Simulation summary

Calculations on thortveitite-type In2Si2O7 with GGA-PBEsol yield a volume of the unit cell (Z = 2) of 265.2 Å³.

With r2SCAN+D3(BJ), we obtain for 4H-GaSe a volume of the unit cell of 392.9 Å³ and a number of atoms in the cell of 16.

With GGA-PBEsol, we obtain for GaInPAs [R3m, #160] a volume of the unit cell (hexagonal axes, 12 atoms) of 288.4 Å³.

With r²SCAN, we obtain for Sc3RbO5 [Pnma, #62] a volume of the unit cell (36 atoms) of 502.6 Å³ and a volume per atom of 13.96 Å³.

With rev-vdW-DF2, we obtain for AlSi2HS [P3m1, #156] a volume of the unit cell (5 atoms) of 97.18 Å³.

Calculations on SnPb3S4 [Pm-3m, #221] with r²SCAN yield a volume of the unit cell of 208.6 Å³ and a number of formula units Z of 1.

With LDA, we obtain for Ga3Zn5La2 [P-4m2, #115] a volume of the unit cell (10 atoms) of 184.7 Å³ and a volume per atom of 18.47 Å³.

Calculations on CuLiNa2O2 [P42/mnm, #136] with r²SCAN yield a volume of the unit cell (Z = 2) of 162.2 Å³ and a volume per atom of 13.52 Å³.